Simulation summary

r²SCAN gives orthorhombic Y15SnSi16 (space group Cmm2, #35) a ρ of 4.54 g cm⁻³, an energy relative to competing phases of 45 meV atom⁻¹, an E_coh per atom of 5.18 eV/atom and a density of states at the Fermi energy of 0.45 per eV per atom.
r²SCAN+rVV10 gives the HoAs (100) [Fm-3m]/PbF2 (110) [Fm-3m] interface a shortest film–substrate distance of 2.23 Å and a dipole potential step across the interface of 1.34 eV.
r²SCAN predicts that monoclinic Ba2Ag2Ga3 (space group C2/m, #12) has a real part of the dielectric function at 633 nm of -4.1 and an ε2 at 633 nm of 17.
HSE06 + spin-orbit coupling gives CB electrons in monoclinic ordered AgGaTe1.5Se0.5 (space group C2, #5) a highest power factor normalised by the relaxation time at 300 K of 1.2 ×10¹⁰ W/(m K² s), a highest power factor normalised by the relaxation time at 600 K of 3.8 ×10¹⁰ W/(m K² s) and a highest power factor normalised by the relaxation time at 900 K of 11 ×10¹⁰ W/(m K² s).